Simulation summary

1. Nb1 W2 [#139]: r2SCAN minimum W–W interatomic distance 2.74 Å, NN Nb–W separation 2.80 Å
2. Nb1 O2 [#14]: r2SCAN NN Nb–O separation 1.97 Å
3. Cu13 Ge2 [#2]: r2SCAN minimum Cu–Cu interatomic distance 2.50 Å, NN Cu–Ge separation 2.51 Å
4. Ba2 In1 Np1 S6 [#14]: r2SCAN+rVV10 NN Np–S separation 2.58 Å, NN In–S separation 2.59 Å, NN Ba–S separation 3.16 Å
5. C18H36La2O18S6 [#2]: r2SCAN+rVV10 NN H–O separation 0.98 Å, NN H–C separation 1.09 Å, NN C–O separation 1.25 Å, NN C–S separation 1.81 Å, NN La–O separation 2.47 Å
6. Al2 Mn1 Si1 [#194]: r2SCAN NN Mn–Si separation 2.30 Å, NN Mn–Al separation 2.62 Å
7. Ag1 Cl6 Tl2 V1 [#12]: r2SCAN+U+rVV10 NN V–Cl separation 2.39 Å, NN Ag–Cl separation 2.67 Å, NN Tl–Cl separation 3.22 Å
8. F5 Gd1 Sr1 [#15]: r2SCAN NN Gd–F separation 2.29 Å, NN Sr–F separation 2.53 Å
9. Nb1 O4 Y1 [#141]: r2SCAN NN Nb–O separation 1.84 Å, NN Y–O separation 2.28 Å
10. Ir2 La8 Rh1 Ru1 [#10]: r2SCAN NN La–Ru separation 2.83 Å, NN La–Ir separation 2.85 Å, NN La–Rh separation 2.88 Å
11. YMg6Ni6 [Immm]: r2SCAN minimum Ni–Ni interatomic distance 2.54 Å, NN Mg–Ni separation 2.58 Å, NN Y–Mg separation 2.91 Å
12. Ta4Fe4Si7 [I4/mmm]: r2SCAN NN Fe–Si separation 2.31 Å, minimum Si–Si interatomic distance 2.37 Å, NN Ta–Si separation 2.64 Å
13. O8 Sr1 V4 [#12]: r2SCAN NN V–O separation 1.80 Å, NN Sr–O separation 2.53 Å
14. RhPtGa2 [P4/mmm]: r2SCAN NN Pt–Ga separation 2.66 Å, NN Rh–Ga separation 2.66 Å
15. Rb3WCl2F6 [P-3m1]: r2SCAN+U NN W–F separation 1.90 Å, NN Rb–F separation 3.13 Å, NN Rb–Cl separation 3.24 Å
16. Ba7 P1 Se5 [#63]: r2SCAN+rVV10 NN Ba–Se separation 3.15 Å, NN Ba–P separation 3.16 Å
17. Cl6 Cs3 In1 Tl2 [#12]: r2SCAN+rVV10 NN In–Cl separation 3.21 Å, NN Tl–Cl separation 3.22 Å, NN Cs–Cl separation 3.42 Å
18. Bi1 Mg8 [#139]: r2SCAN minimum Mg–Mg interatomic distance 3.11 Å, NN Mg–Bi separation 3.23 Å
19. Ge10 Ir4 Tm5 [#127]: r2SCAN minimum Ge–Ge interatomic distance 2.44 Å, NN Ir–Ge separation 2.44 Å, NN Tm–Ge separation 2.88 Å
20. Co1 Fe6 Pt12 [#148]: r2SCAN NN Fe–Pt separation 2.64 Å, NN Co–Pt separation 2.76 Å
21. P1 Ru1 V1 [#11]: r2SCAN NN Ru–P separation 2.27 Å, NN V–P separation 2.47 Å
22. B2 C1 N1 Ni2 Y2 [#99]: r2SCAN NN B–N separation 1.45 Å, NN B–C separation 1.50 Å, NN Ni–B separation 2.10 Å, NN Y–N separation 2.38 Å, NN Y–C separation 2.40 Å
23. Br1 I2 La2 N1 [#12]: r2SCAN+rVV10 NN La–N separation 2.37 Å, NN La–Br separation 3.05 Å, NN La–I separation 3.25 Å
24. C11H11N5O5 [P-1]: r2SCAN+rVV10 NN H–N separation 1.01 Å, NN H–O separation 1.04 Å, NN C–H separation 1.08 Å, NN C–O separation 1.23 Å, NN O–N separation 1.23 Å, NN C–N separation 1.32 Å